Computed values

Ti2RuAl3 in P3m1 by PBEsol → lowest optical phonon at the zone centre (negative if imaginary) 39.97 cm⁻¹
Mg2BeP2 in P3m1 by PBEsol → lowest optical phonon at the zone centre (negative if imaginary) 123.9 cm⁻¹, mean electronic relative permittivity 9.288, long-wavelength refractive index (mean over directions) 3.048
Ga4PAs2Sb in I-4, [110] axis strained uniaxially by -2% by r2SCAN → lowest optical phonon at the zone centre (negative if imaginary) 78.07 cm⁻¹
WPdNi2 in I-4m2 by EAM (force field) → lowest optical phonon at the zone centre (negative if imaginary) 125.1 cm⁻¹
CdSn2I6 in C2/m, [100] axis strained uniaxially by -1% by r2SCAN+rVV10 → lowest optical phonon at the zone centre (negative if imaginary) 20.38 cm⁻¹
NbRu2Zn in Fm-3m, at 10 GPa by PBEsol → lowest optical phonon at the zone centre (negative if imaginary) 194.6 cm⁻¹
Na2ThSnS4 in P2/m by PET-MAD-S 1.6 (machine-learned potential) → lowest optical phonon at the zone centre (negative if imaginary) 46.01 cm⁻¹
BeAg2GeTe4 in I-42m, on the lattice of BeAg2SnTe4 by PBEsol → lowest optical phonon at the zone centre (negative if imaginary) 43.10 cm⁻¹
arsenopyrite-type FeAsTe, [010] axis strained uniaxially by -1% by PBEsol → lowest optical phonon at the zone centre (negative if imaginary) 99.54 cm⁻¹
SrSc2ZrO6 in P-3m1 by LDA → lowest optical phonon at the zone centre (negative if imaginary) 64.45 cm⁻¹
Ga3Al2P2Bi3 in R3m by PBEsol → lowest optical phonon at the zone centre (negative if imaginary) 24.39 cm⁻¹
Au2GeSe2Te in Imm2 by PET-OMAD-S (machine-learned potential) → lowest optical phonon at the zone centre (negative if imaginary) 10.78 cm⁻¹